* WMgErLiN4 [Pc, #7]: r2SCAN static dielectric constant 11.4
* molybdenum dinitride (MoN2) [P-6m2, #187], -3% biaxial strain in the (0001) plane, other dimensions held: PET-MAD-S 1.6 (machine-learned potential) energy relative to the unstrained cell 46.48 meV/atom, mean in-plane stress, positive in tension -28.89 GPa
* BaLaB2O6 [R-3, #148]: HSE06 calculated band gap 0.00 eV
* Pb7TeO13 [R3m, #160]: r2SCAN hole mass (in the ab plane) 2.4 m_e
* perovskite CrInO3: r²SCAN+U elastic constant (C44) 84.9 GPa, elastic constant (C55) 112 GPa, elastic constant (C66) 93.6 GPa
* Na2KSbO4 [I-42m, #121]: HSE06 calculated smallest direct gap 4.494 eV
* Ga4HgAs4Se [R3m, #160]: r2SCAN lattice thermal conductivity along a at 300 K by the Boltzmann equation in r2SCAN 5.52 W/(m K), lattice thermal conductivity along b at 300 K by the Boltzmann equation in r2SCAN 5.52 W/(m K), lattice thermal conductivity along c at 300 K by the Boltzmann equation in r2SCAN 1.07 W/(m K), free path beyond which half of the heat is carried at 300 K by the Boltzmann equation in r2SCAN 19.5 nm, mean lattice thermal conductivity with one isotope of each element at 300 K by the Boltzmann equation in r2SCAN 4.10 W/(m K), share of the heat-carrying phonons' scattering that is by four-phonon collisions at 300 K by the Boltzmann equation in r2SCAN 18.9 %
* Sr2CmO4 [Pbam, #55]: r2SCAN energy above hull 0.0 meV/atom, cohesive energy 5.73 eV/atom, density 7.16 g/cm³, net moment 0.00 μB per formula unit, formation energy with spin-orbit coupling -3.081 eV/atom
* K2TeO4 [I4/mmm]: r2SCAN hole mass (harmonic mean over directions) 2.209 m_e
* Cu3NiSr [Cmcm, #63]: r2SCAN field gradient Vzz (Sr) -7.00 ×10²¹ V/m², field gradient's asymmetry (Sr) 0.41, quadrupole coupling size (Sr) 51.6 MHz, highest NQR line (Sr) 8.49 MHz, field gradient Vzz (Ni) -0.87 ×10²¹ V/m², field gradient's asymmetry (Ni) 0.34
* Sc4CO3 [I4/mmm, #139]: r2SCAN volume 11.4 Å³ per atom
* stibnite-type BiSbSe3, terbium substitutional on bismuth: r²SCAN+rVV10 with HSE06 band edges (remark: 4f levels left out) transition level above valence band (+2/0) 0.39 eV, transition level below conduction band (+2/0) 0.94 eV
* Cd5MgS4Te2 [P3m1, #156]: r2SCAN hole mass (harmonic mean over directions) 0.325 m_e, shear modulus (Hill average) 15.48 GPa, Young's modulus (Hill average) 42.21 GPa, elastic constant C11 73.20 GPa, elastic constant C12 42.43 GPa
* cadmium(II) telluride (CdTe), interstitial oxygen (O_{i}) diffusion, net charge 0: r2SCAN migration barrier (in all three dimensions) 0.93 eV
* BiLa3O2 [I4/mmm, #139]: r2SCAN volume 23.9 Å³ per atom
* La3ZnGaSe7 [P63], Ga on Zn's site, in the growth that favours it most: r²SCAN+rVV10 with HSE06 band edges formation energy with Fermi level in mid gap 0.42 eV
* Cu3SrO4 [Pm-3n, #223]: r2SCAN Curie Weiss temperature -252 K
* Sc5GeS4 [I4/m, #87]: r2SCAN resistivity times mean free path along worst axis 15.4 ×10⁻¹⁶ Ω m²
* AlRa3O5 [I4/mcm, #140]: r2SCAN plasma frequency 1.37 eV, rms Fermi velocity 1.62 ×10⁵ m/s, resistivity times mean free path 47.9 ×10⁻¹⁶ Ω m², lowest plasma frequency 0.82 eV, highest plasma frequency 1.57 eV, resistivity times mean free path along best axis 38.8 ×10⁻¹⁶ Ω m²
* NiY4Te [Pnma, #62]: r2SCAN sizes of spin moments (with spin-orbit coupling, Ni) 0.20 μB, net spin moment (with spin-orbit coupling) 1.53 μB per formula unit
* MoLa3O7 [Pmn21, #31]: r²SCAN+U calculated least direct gap 1.25 eV
* Ga4V8CN3 [P-3m1, #164]: r2SCAN nearest neighbours (V–C) 2.00 Å, nearest neighbours (V–N) 2.00 Å, nearest neighbours (V–Ga) 2.68 Å
* Cd2PdPt3Y2 [P3m1, #156]: r2SCAN calculated band gap 0.00 eV
* RuAlSr4O8 [Cmmm, #65]: r²SCAN shifted to the HSE06 gap refractive index at long wavelengths 2.15, electronic permittivity 4.61, refractive index at 589 nm 2.31, birefringence at long wavelengths 0.092, birefringence at 589 nm 0.192, onset of direct absorption at 1 per μm 2.73 eV